DFT results

formula; space group; method; remark; result
ordered Rb0.25K0.5Na0.25H; Cmcm; r²SCAN; -; "volume of the unit cell (32 atoms) 721.9 Å³; volume per atom 22.56 Å³"
α-lithium iodate; -; r²SCAN; -; "volume of the unit cell 133.6 Å³; number of atoms in the cell 10"
GaAlB2As4; Pmm2; rev-vdW-DF2; -; volume of the unit cell (8 atoms) 150.7 Å³
NiS2F2; C2/m; r2SCAN+rVV10; -; "volume of the unit cell 152.2 Å³; number of formula units Z 2"
LiNd3CuHf(SO4)4(TeO3)4; P1; r2SCAN+U; -; "volume of the unit cell 619.5 Å³; number of atoms in the cell 42; volume per atom 14.75 Å³"
HfFe3Co4; Im-3m; r²SCAN; -; "volume of the unit cell 199.8 Å³; number of formula units Z 2"
La5CoIn; P4/mmm; r²SCAN; -; volume of the unit cell (Z = 1) 209.3 Å³
Sr2NiWO6; I4/m; r²SCAN; -; volume of the unit cell (Z = 2) 244.2 Å³
zinc gallium selenide (ZnGa2Se4); Fmm2; PET-OMat-S (machine-learned potential); -; "volume of the unit cell 697.9 Å³; number of formula units Z 4; volume per atom 24.93 Å³"
Ta3NbV2N3; P1; rev-vdW-DF2; -; "volume of the unit cell 112.1 Å³; number of atoms in the cell 9; volume per atom 12.46 Å³"
Li3VSSe3; R3m; GGA-PBEsol; -; volume of the unit cell (hexagonal axes, 24 atoms) 662.4 Å³
CrFePd8Au2; Fmmm; HSE; not the ground state; "volume of the unit cell 739.0 Å³; number of atoms in the cell 48"
Zr3N2Se2I2; P-3m1; r2SCAN+rVV10; -; volume of the unit cell (9 atoms) 204.7 Å³
CaLa3Te4; Cmmm; LDA; -; volume of the unit cell (16 atoms) 502.2 Å³
osmium ditelluride (OsTe2); Pa-3; vdW-DF2; -; "volume of the unit cell 301.9 Å³; number of atoms in the cell 12; volume per atom 25.16 Å³"
bilayer Ruddlesden-Popper Sr3Mo2O7; -; GGA-PBE; -; volume of the unit cell (24 atoms) 328.3 Å³
Au8InSn2; C2/m; r²SCAN; -; volume of the unit cell (22 atoms) 421.4 Å³
GaAl2As3; P3m1; PET-OMAD-S (machine-learned potential); -; "volume of the unit cell 137.1 Å³; number of formula units Z 1"
Cs4K4TeSe3; I4mm; PET-OMat-S (machine-learned potential); -; "volume of the unit cell 1041 Å³; number of formula units Z 2"
Zr5Sb3Se; P6_3/mcm; r²SCAN; -; "volume of the unit cell 387.7 Å³; number of formula units Z 2"
BaSrS12; C2; HSE; -; "volume of the unit cell 832.1 Å³; number of formula units Z 2"
Mg4Ga2AsPN8; Pm; r2SCAN+D4+SOC; -; "volume of the unit cell 180.2 Å³; number of atoms in the cell 16"
Li4CaBi2; R-3m; GGA-PBEsol; -; "volume of the unit cell (hexagonal axes) 472.1 Å³; number of atoms in the cell 21"
TiAl8; I4/mmm; optPBE-vdW; -; "volume of the unit cell 297.9 Å³; number of atoms in the cell 18; volume per atom 16.55 Å³"
Li2ZnCdP2; P-4m2; LDA; -; volume of the unit cell (6 atoms) 97.00 Å³
BaGaSn4; P3m1; SevenNet-0 (machine-learned potential); -; volume of the unit cell (Z = 1) 178.4 Å³
ZrNiBi; F-43m; PET-OMat-S (machine-learned potential); -; volume of the unit cell (12 atoms) 247.2 Å³
SnGeSi4; C222; GGA-PBEsol; -; "volume of the unit cell 541.7 Å³; number of formula units Z 4"
ZrGa2-type TiAl2; -; GGA-PBEsol; -; volume of the unit cell (Z = 4) 187.0 Å³
RaSnWO6; Cmcm; r²SCAN; -; volume of the unit cell (36 atoms) 582.8 Å³
CoCO3; R-3c; PBE+D3; D3 may have made this false; volume of the unit cell (hexagonal axes, Z = 6) 280.2 Å³
In2Al3GaP4As2; C2; HSE; -; volume of the unit cell (Z = 2) 549.7 Å³